* Ga2AlN3 (P3m1): DFT-PBEsol volume of the unit cell (Z = 1) 66.41 Å³
* GeBiSbSe4 (I-4m2): DFT-PBEsol volume of the unit cell (14 atoms) 368.3 Å³
* BeCdSe2 (Cm): mBEEF cell volume 358.5 Å³, number of formula units Z 4
* CuGaAl (F-43m): DFT-HSE06 volume of the conventional unit cell 190.8 Å³, number of formula units Z 4
* Sr4GeP4 (P-43n): r²SCAN+rVV10 cell volume V 1945 Å³, number of atoms in the cell 72
* Cu2AlSe3 (Cc): DFT-r2SCAN unit cell volume (Z = 4) 509.3 Å³, volume per atom 21.22 Å³
* ordered Si0.5Ge0.5 (Pmma): DFT-r2SCAN volume of the unit cell (4 atoms) 85.32 Å³
* AgCu5Zn4 (P4/mmm): DFT-PBEsol cell volume V 126.5 Å³, number of formula units Z 1
* Ca2MgP2 (P21/c): DFT-r2SCAN cell volume 468.4 Å³, number of atoms in the cell 20
* Rb2InBiBrCl5 (P1): DFT-PBEsol cell volume V 348.5 Å³, number of formula units Z 1
* Al2NP (R-3m): DFT-PBE cell volume V (hexagonal axes) 144.9 Å³, number of formula units Z 3
* Sb3AsTe6 (Cm): r²SCAN+rVV10 unit cell volume 634.8 Å³, number of formula units Z 2
* CsInSe (Cmcm): MACE-MPA-0 (machine-learned potential) unit cell volume (12 atoms) 547.1 Å³
* Ba2YGaTe5 (P-1): DFT-r2SCAN volume of the conventional unit cell (Z = 2) 653.8 Å³
* NaZn2GaTe4 (I-42m): DFT-HSE06 volume of the unit cell 504.3 Å³, number of formula units Z 2, volume per atom 31.52 Å³
* YSnGe (P63/mmc): DFT-r2SCAN unit cell volume (6 atoms) 148.7 Å³, volume per atom 24.79 Å³
* germanium-I: rSCAN volume of the unit cell (8 atoms) 182.9 Å³, volume per atom 22.87 Å³
* LaMn8P5 (Pmmn): DFT-r2SCAN unit cell volume (Z = 2) 395.6 Å³
* CaCdCu4O6 (Pmm2): HSE12s cell volume 143.5 Å³, number of atoms in the cell 12
* KBiSTe (R3m): DFT-r2SCAN volume of the conventional unit cell (hexagonal axes, Z = 3) 383.7 Å³
* FeIr4Zn2Sn (P4/mmm): DFT-r2SCAN unit-cell volume 114.8 Å³, number of formula units Z 1
* zinc-blende magnesium telluride: DFT-r2SCAN volume of the unit cell 272.1 Å³, number of atoms in the cell 8
* GaB2NAs2 (P3m1): WC unit cell volume 79.72 Å³, number of formula units Z 1
* W5Co3Pt2 (P4/mmm): DFT (LDA) conventional cell volume 134.1 Å³, number of formula units Z 1